DFT results

## ZnInMoO4 in Imma
HSE06 results
magnitude of the largest Mo magnetic moment within atomic spheres: 1.70 Bohr magnetons

## Tc2O2F3 in C2/c
HSE06 results
magnitude of the largest Tc magnetic moment within atomic spheres: 0.87 Bohr magnetons

## Al2V2O7 in C2/c, No. 15
HSE06 results
magnitude of the largest V magnetic moment within atomic spheres: 0.74 Bohr magnetons

## Mn5Si3O12 in I41/a
HSE06 results
magnitude of the largest Mn magnetic moment within atomic spheres: 4.41 Bohr magnetons

## Ba3Fe2WO9 in P-3m1, No. 164
HSE06 results
magnitude of the largest Fe magnetic moment within atomic spheres: 3.92 Bohr magnetons

## RbNa2CeF6 in R3, No. 146
HSE06 results
magnitude of the largest Ce magnetic moment within atomic spheres: 0.94 Bohr magnetons

## SrNi2Ti2O7 in Fmm2, No. 42
HSE06 results
magnitude of the largest Ni magnetic moment within atomic spheres: 1.67 Bohr magnetons

## Mn3Cr3W2O16 in P1, No. 1
HSE06 results
magnitude of the largest Mn magnetic moment within atomic spheres: 3.30 Bohr magnetons
magnitude of the largest Cr magnetic moment within atomic spheres: 2.43 Bohr magnetons

## CsCeCo2F8 in R-3
HSE06 results
magnitude of the largest Co magnetic moment within atomic spheres: 2.54 Bohr magnetons
magnitude of the largest Ce magnetic moment within atomic spheres: 0.95 Bohr magnetons

## La4CuNiO8 in C2/m, No. 12
HSE06 results
magnitude of the largest Ni magnetic moment within atomic spheres: 1.62 Bohr magnetons
magnitude of the largest Cu magnetic moment within atomic spheres: 0.68 Bohr magnetons

## Ba2YMn3O7 in Pmmm, No. 47
HSE06 results
magnitude of the largest Mn magnetic moment within atomic spheres: 3.78 Bohr magnetons

## Y2RuPtC in P4/mmm
HSE06 results
magnitude of the largest Ru magnetic moment within atomic spheres: 0.28 Bohr magnetons

## Li4MnCr3(PO4)4 in Pm, No. 6
HSE06 results
magnitude of the largest Mn magnetic moment within atomic spheres: 4.23 Bohr magnetons
magnitude of the largest Cr magnetic moment within atomic spheres: 3.16 Bohr magnetons

## TlMnZrF7 in Cmcm, No. 63
HSE06 results
magnitude of the largest Mn magnetic moment within atomic spheres: 4.31 Bohr magnetons

## MnAu2F8 in P2_1/c, No. 14
HSE06 results
magnitude of the largest Mn magnetic moment within atomic spheres: 4.22 Bohr magnetons

## Na5UO5 in C2/m, No. 12
HSE06 results
magnitude of the largest U magnetic moment within atomic spheres: 0.88 Bohr magnetons

## Cs2CdZn3F12 in R-3m, No. 166
HSE06 results
magnitude of the largest Zn magnetic moment within atomic spheres: 0.18 Bohr magnetons
magnitude of the largest F magnetic moment within atomic spheres: 0.14 Bohr magnetons

## MnInGaF6 in P312, No. 149
HSE06 results
magnitude of the largest Mn magnetic moment within atomic spheres: 4.29 Bohr magnetons

## CuCo2F9 in C2, No. 5
HSE06 results
magnitude of the largest Co magnetic moment within atomic spheres: 3.14 Bohr magnetons
magnitude of the largest Cu magnetic moment within atomic spheres: 1.29 Bohr magnetons

## Ba4Fe3MoO12 in P4/mmm, No. 123
HSE06 results
magnitude of the largest Fe magnetic moment within atomic spheres: 4.05 Bohr magnetons
magnitude of the largest O magnetic moment within atomic spheres: 0.12 Bohr magnetons

## Ce2GeNbN5 in Cmc2_1, No. 36
HSE06 results
magnitude of the largest Ce magnetic moment within atomic spheres: 0.85 Bohr magnetons

## bismuth ferrite (BiFeO3) in Pm, No. 6
HSE06 results
magnitude of the largest Fe magnetic moment within atomic spheres: 3.81 Bohr magnetons
magnitude of the largest O magnetic moment within atomic spheres: 0.21 Bohr magnetons
observed: BiFeO3 (R3c): ordered moment = 3.75 μB (for Fe)

## LiCuMn2O6 in Cm, No. 8
HSE06 results
magnitude of the largest Mn magnetic moment within atomic spheres: 2.58 Bohr magnetons

## Ac4Cu3MnO12 in Im-3m, No. 229
HSE06 results
magnitude of the largest Mn magnetic moment within atomic spheres: 2.86 Bohr magnetons
magnitude of the largest Cu magnetic moment within atomic spheres: 0.92 Bohr magnetons
magnitude of the largest O magnetic moment within atomic spheres: 0.12 Bohr magnetons